DFT results

compound, symmetry, theory, result
LiRhS2, "P-3m1, no. 164", DFT-r2SCAN, unit cell volume 62.84 Å³; number of atoms in the cell 4
Rb2Zn3N2Te, "P6/mmm, no. 191", DFT (LDA), unit cell volume (8 atoms) 205.3 Å³; volume per atom 25.67 Å³
SrAlGaPo4, "I222, no. 23", DFT-r2SCAN, cell volume (Z = 2) 508.0 Å³
LiGe, "P2/m, no. 10", DFT-r2SCAN, cell volume V (6 atoms) 93.42 Å³; volume per atom 15.57 Å³
SrMn2P2, "P-3m1, no. 164", r2SCAN+rVV10, unit cell volume 104.3 Å³; number of atoms in the cell 5
Ag2Zn3, "C2/m, no. 12", DFT-r2SCAN, unit cell volume (Z = 2) 152.2 Å³; volume per atom 15.22 Å³
Cd4ZnS4Se, R3m, rev-vdW-DF2, volume of the unit cell (hexagonal axes) 763.3 Å³; number of atoms in the cell 30; volume per atom 25.44 Å³
Ca(BH4)2, P-4n2, DFT-r2SCAN, cell volume (Z = 2) 247.7 Å³
Cu2HgO4, "P-1, no. 2", DFT-r2SCAN, unit cell volume 92.05 Å³; number of atoms in the cell 7
Rh3Pd, I4/mmm, BLYP, unit-cell volume (8 atoms) 121.7 Å³
CoB, "Pnma, no. 62", DFT-r2SCAN, unit cell volume 60.43 Å³; number of formula units Z 4; volume per atom 7.554 Å³
Pb3Mg2S5, C2/m, SevenNet-l3i5 (machine-learned potential), unit cell volume 473.4 Å³; number of formula units Z 2
ideal beta-cristobalite SiO2, -, PET-MAD-S 1.6 (machine-learned potential), cell volume 405.5 Å³; number of formula units Z 8; volume per atom 16.90 Å³
La2Cu4ZnHg3, C222, DFT-PBEsol, unit cell volume 392.5 Å³; number of atoms in the cell 20
In4Se3, "Pmma, no. 51", DFT-r2SCAN, volume of the conventional unit cell 444.6 Å³; number of atoms in the cell 14
ScInGaAlN4, "Pm, no. 6", rSCAN, unit cell volume (8 atoms) 103.1 Å³